{"formula": "monoclinic HfO2", "sg": "#14", "case": "complex of N substituting for O and Si substituting for Hf", "xc": "hybrid DFT (HSE06)", "remark": "some electrons of N_O–Si_Hf(-3) may be the host's own; shallow levels aren't counted", "most negative stable charge state [e]": -3}
{"formula": "cubic TaRhGe", "sg": "#216", "xc": "MS-PBEl", "remark": "doubtful", "direction-averaged hole mass m_h (harmonic mean) [mₑ]": 0.889}
{"formula": "monoclinic Sr2PtGa", "sg": "#11", "xc": "DFT (r2SCAN)", "total spin magnetic moment with spin-orbit coupling [μB per formula unit]": 0.31}
{"formula": "tetragonal Ca3MgAg2", "sg": "#123", "xc": "hybrid DFT (HSE06)", "mean atomic volume [Å³/atom]": 28.1}
{"formula": "tetragonal Zr4NiBi2", "sg": "#140", "xc": "DFT (r2SCAN)", "average volume of zirconium atoms by Bader partitioning [Å^3]": 17.5, "average volume of nickel atoms by Bader partitioning [Å^3]": 18.4, "average volume of bismuth atoms by Bader partitioning [Å^3]": 36.6}
{"formula": "tetragonal HfPd9Bi2", "sg": "#123", "xc": "DFT (r2SCAN)", "nearest-neighbour Hf–Pd distance [Å]": 2.79, "Pd–Pd nearest-neighbor distance [Å]": 2.79, "nearest-neighbour Pd–Bi distance [Å]": 2.87}
{"formula": "rhombohedral Pb2ZrTiO6", "sg": "#160", "case": "W substituting for Ti", "xc": "r2SCAN with HSE06 band edges", "unpaired-electron count n_unp at a net charge of +2": 0.00, "unpaired-electron count n_unp at a net charge of +1": 1, "unpaired-electron count n_unp at a net charge of 0": 2, "unpaired-electron count n_unp at a net charge of -1": 3}
{"formula": "CsAlS2", "sg": "C2/c", "xc": "DFT (PBEsol)", "conduction-band effective mass [mₑ]": 0.32}
{"formula": "orthorhombic CaPdZn3", "sg": "#63", "xc": "DFT (r2SCAN)", "electric field gradient V_zz at Ca [×10²¹ V/m²]": -2.52, "calcium electric field gradient (EFG) asymmetry parameter": 0.16, "Ca quadrupolar coupling constant C_Q (absolute value) [MHz]": 2.48, "highest NQR transition frequency for Ca [MHz]": 0.530, "electric field gradient V_zz at Pd [×10²¹ V/m²]": -9.75, "palladium electric field gradient (EFG) asymmetry parameter": 0.41}
{"formula": "monoclinic CaNiGe2O6", "sg": "#15", "xc": "hybrid DFT (HSE06)", "calculated bandgap energy [eV]": 4.36}
{"formula": "orthorhombic PbHfS3", "sg": "#62", "case": "at 600 K", "xc": "r2SCAN+rVV10", "median speed of the phonons responsible for heat conduction along the easiest heat-flow direction [km/s]": 1.4, "median lifetime of heat-carrying phonons along the direction of highest thermal conductivity [ps]": 2.9}
{"formula": "monoclinic KTh2(PO4)3", "sg": "#15", "xc": "DFT (r2SCAN)", "hydrostatic pressure coefficient of the energy gap [meV/GPa]": 43.5, "calculated V(dE_g/dV) [eV]": -3.99, "calculated direct-gap volume deformation potential a_V [eV]": -4.15, "bulk modulus −V(∂P/∂V) [GPa]": 91.8}
{"formula": "NbFeRhIr", "sg": "I-4m2", "xc": "r2SCAN + SOC", "orbital moment μ_L of Fe for spins parallel to the c axis [μB]": 0.064, "orbital moment μ_L of Fe for spins parallel to the a axis [μB]": 0.054}
{"formula": "triclinic Mg2Cd2ZnS5", "sg": "#1", "case": "P1 order with 60% unlike pairs", "xc": "PET-OMAD-S+D3(BJ) (machine-learned potential)", "mean atomic volume [Å³/atom]": 22.0}
{"formula": "orthorhombic KHg2AlS4", "sg": "#23", "case": "at 1.5 GPa", "xc": "DFT (r2SCAN)", "mean atomic volume [Å³/atom]": 24.6}
{"formula": "As2OS2", "sg": "P1", "xc": "r2SCAN+rVV10", "effective mass of electrons in the layer plane [mₑ]": 0.87, "electron DOS effective mass [mₑ]": 0.69, "electron effective density of states (Nc) at 300 K [cm^-3]": 1.4e+19, "energy of the next conduction band above the lowest one [eV]": 0.64, "hole eff. mass [mₑ]": 0.58, "in-plane hole mass [mₑ]": 0.86}
{"formula": "MnFe2F8", "sg": "Cmmm", "xc": "r2SCAN+U", "ΔH_f [eV/atom]": -2.70}
{"formula": "rhombohedral B3AlNSb3", "sg": "#160", "xc": "DFT (r2SCAN)", "density ρ [g/cm³]": 5.305, "average nearest-neighbor distance [Å]": 2.120, "unit-cell edge length a [Å]": 3.642, "c [Å]": 35.86, "mean distance d_avg of the 4 nearest atoms from the N site [Å]": 2.048}
{"formula": "cubic Li3SbS4", "sg": "#215", "case": "+1% biaxial strain in the (001) plane, other dimensions held", "xc": "hybrid DFT (HSE06)", "calculated bandgap energy [eV]": 2.30}
{"formula": "tetragonal Ga2Te5", "sg": "#87", "case": "O substituting for Te, site 8h at 0.19 0.33 0, in the growth that favours it most", "xc": "r2SCAN+rVV10 with HSE06 band edges", "defect formation energy ΔH_D,q (q = 0, E_F = E_V) [eV]": 1.67}
{"formula": "orthorhombic K4SrSi3O9", "sg": "#40", "xc": "DFT (r2SCAN)", "remark": "has imaginary modes", "high-frequency relative permittivity": 2.53, "refractive index (RI)": 1.59, "n_max − n_min": 0.003, "reflectance in the transparent region below the gap": 0.052, "α_el [Å³ per formula unit]": 21.0, "highest LO frequency of the IR-active modes [cm⁻¹]": 1075}
{"formula": "orthorhombic BaSrAuN", "sg": "#63", "case": "at 300 K", "xc": "r2SCAN+rVV10", "upper cut-off frequency enclosing 50% of the integrated spectral thermal conductivity κ(ω) [cm⁻¹]": 83, "upper cut-off frequency enclosing 90% of the integrated spectral thermal conductivity κ(ω) [cm⁻¹]": 255}
{"formula": "rhombohedral ScWN3", "sg": "#161", "case": "Mg substituting for Sc, in equilibrium with the phases into which the crystal would decompose", "xc": "r2SCAN with HSE06 band edges", "defect formation energy ΔH_D,q (q = +3, E_F = E_V) [eV]": -1.36, "defect formation energy ΔH_D,q (q = +2, E_F = E_V) [eV]": 0.40, "defect formation energy ΔH_D,q (q = -1, E_F = E_V) [eV]": 2.77}
{"formula": "tetragonal Sc2Ti2Sn2O", "sg": "#139", "case": "119Sn Mössbauer effect", "xc": "DFT (r2SCAN)", "Sn isomer shift relative to CaSnO3 or SnO2 [mm/s]": 1.76, "quadrupole splitting ΔE_Q of Sn [mm/s]": 0.22, "electric field gradient V_zz at Sn [×10²¹ V/m²]": -2.50}
{"formula": "MnInF4", "sg": "P-1", "xc": "r2SCAN+U", "bulk modulus [GPa]": 94}
{"formula": "cubic YCdAl4", "sg": "#216", "xc": "AM05", "mean atomic volume [Å³/atom]": 19.4}
{"formula": "Ni5GaAs", "sg": "P4/mmm", "xc": "DFT (r2SCAN)", "net magnetization [μB/atom]": 0.00}
{"formula": "orthorhombic SrAuZn2Si", "sg": "#44", "xc": "DFT (r2SCAN)", "ε_2 at 3 eV excluding the intraband (Drude) term": 11, "ε_2 at 5 eV excluding the intraband (Drude) term": 5.8}
{"formula": "Cs2NaYbI6", "sg": "Fm-3m", "xc": "hybrid DFT (HSE06)", "remark": "4f levels left out", "calculated direct gap E_g,dir [eV]": 4.437, "direction-averaged hole mass m_h (harmonic mean) [mₑ]": 1.014}
{"formula": "orthorhombic Bi2SiO5", "sg": "#36", "case": "O 1s core electrons, reference: IrO2, in space group 136", "xc": "DFT (r2SCAN)", "core-level-to-VBM binding energy difference [eV]": 528.58, "core-electron binding energy shift (ΔCEBE) [eV]": -1.42, "initial-state component of the XPS chemical shift [eV]": -2.99, "screening correction to the initial-state core-level shift [eV]": 1.58}
{"formula": "hexagonal Mg3PtGa3Si2", "sg": "#189", "xc": "DFT (r2SCAN)", "modulus of rigidity (G) [GPa]": 44.6, "tensile modulus [GPa]": 115, "Poisson's ratio": 0.29, "density ρ [g/cm³]": 5.76, "bulk modulus −V(∂P/∂V) [GPa]": 90.2, "Ranganathan–Ostoja-Starzewski anisotropy index": 0.00}
{"formula": "cubic Sr6Sn2NS", "sg": "#225", "xc": "r2SCAN+rVV10", "nearest-neighbour Sr–N distance [Å]": 2.55, "nearest-neighbour Sr–S distance [Å]": 2.85, "nearest-neighbour Sr–Sn distance [Å]": 3.82}